First-principles data

compound	symmetry	case	theory	result
HfSrSi₃O₉	P6̄c2, #188	Nb_Hf defect	r2SCAN with HSE06 band edges	ZPL for capture of a valence-band hole (initial charge state 0) 4.05 eV; lattice relaxation energy for hole capture by the 0 charge state 1.13 eV; average vibrational quantum for hole capture by a center of charge 0 89 meV; Huang–Rhys factor S (lower bound, hole capture, q = 0) 12.7; photoluminescence peak energy for radiative recombination of a valence-band hole with the defect in charge state 0 2.91 eV
beta-GeSe2	P21/c	Sb on Ge's site, site 4e at 0.16 0.5 0.3	HSE06	zero-phonon transition energy for electron capture by the q = +1 defect 1.27 eV; relaxation energy for electron capture in charge state +1 0.56 eV; average phonon energy ⟨ħω⟩ for electron trapping at a defect of charge +1 23 meV; lower bound on the electron–phonon coupling strength (Huang–Rhys S) for electron capture at defect charge +1 24.2; classical activation energy for non-radiative electron capture by a centre of charge +1 0.22 eV; emission maximum assuming radiative electron capture by a center of charge +1 0.70 eV
Rb<sub>2</sub>GeS<sub>3</sub>	C2/m	vacant Ge site	r2SCAN+rVV10 with HSE06 band edges	zero-phonon transition energy for electron capture by the q = +1 defect 2.56 eV; relaxation energy for electron capture in charge state +1 0.81 eV; emission maximum assuming radiative electron capture by a center of charge +1 1.75 eV; PL band width W(300 K) for electron capture by the +1 state 0.51 eV
Ga<sub>7</sub>BN<sub>8</sub>	Cm	Cr at the Ga position, site 4b at 0.34 0.24 0.17	HSE06	zero-phonon transition energy for electron capture by the q = +1 defect 1.88 eV; relaxation energy for electron capture in charge state +1 0.87 eV; average phonon energy ⟨ħω⟩ for electron trapping at a defect of charge +1 79 meV; lower bound on the electron–phonon coupling strength (Huang–Rhys S) for electron capture at defect charge +1 11.0; classical activation energy for non-radiative electron capture by a centre of charge +1 0.29 eV; emission maximum assuming radiative electron capture by a center of charge +1 1.01 eV